Within r²SCAN+rVV10, Sr₆Sb₃As (space group P2₁/c, monoclinic) is found to have a hole mass (at 7° from c) of 1.0 m_e, a hole mass (along b) of 2.7 m_e and a hole mass (at 7° from the normal to the bc plane) of 3.9 m_e.
Ho₂UN₄ (space group Pbam, orthorhombic) was studied in r2SCAN, where its hole mass (along c) equals 1.0 m_e, its hole mass (along b) equals 1.3 m_e and its hole mass (along a) equals 1.9 m_e.
RbKSiTe2S (space group C2/m) was studied in r²SCAN+rVV10, where its hole mass (along b) equals 1.0 m_e, its hole mass (at 16° from the normal to the ab plane) equals 1.6 m_e and its hole mass (at 16° from a) equals 2.6 m_e.
C₁₃H₁₁ClO₃ (space group P2₁, monoclinic) was studied in r²SCAN+rVV10, where its hole mass (at 12° from the normal to the ab plane) equals 8.4 m_e and its hole mass (along b) equals 9.3 m_e.
Within r2SCAN, BiSc₂RuO₈ (space group Cmmm, orthorhombic) is found to have a hole mass (along a) of 9.2 m_e, a hole mass (along c) of 16 m_e and a hole mass (along b) of 25 m_e.
SrC₂O₄·H₂O (space group P1̄, triclinic) was studied in r2SCAN, where its hole mass (at 12° from [111]) equals 4.0 m_e, its hole mass (at 10° from [1−10]) equals 6.2 m_e and its hole mass (at 17° from [11−1]) equals 14 m_e.
Bi₂₅GaO₃₉ (space group P1, triclinic) was studied in r2SCAN, where its hole mass (at 8° from b) equals 1.8 m_e, its hole mass (at 9° from the normal to the bc plane) equals 2.6 m_e and its hole mass (at 6° from the normal to the ab plane) equals 4.2 m_e.
Within r²SCAN+rVV10, C₁₃H₁₆N₄O₂ (space group P2₁2₁2, orthorhombic) is found to have a hole mass (along a) of 12 m_e.